Calculated properties

[BLYP] tetragonal SnHfO4 (P-42_1m, #113): volume of the unit cell (12 atoms) = 156.6 Å³
[Stillinger-Weber (force field)] rhombohedral ordered Cd0.5Hg0.5Te (R3m, #160): volume of the unit cell (hexagonal axes, 12 atoms) = 406.1 Å³
[r2SCAN+rVV10] TiZrSeTe3 (P3m1): volume of the unit cell = 170.2 Å³, number of atoms in the cell = 6, volume per atom = 28.36 Å³
[DFT-HSE06] LuAgF4 (Cm): volume of the unit cell (36 atoms) = 460.4 Å³, volume per atom = 12.79 Å³
[AM05] beta-pyrochlore Os2CsO6: volume of the unit cell = 1047 Å³, number of formula units Z = 8
[DFT-r2SCAN] Zn3Ga2Te2O12 (P1): volume of the unit cell (19 atoms) = 222.9 Å³, volume per atom = 11.73 Å³
[rVV10] W2Mo2S5Se3 (P3m1): volume of the unit cell (12 atoms) = 234.9 Å³, volume per atom = 19.57 Å³
[DFT-r2SCAN] monoclinic Ge2N (P2_1/c, #14): volume of the unit cell = 237.6 Å³, number of formula units Z = 4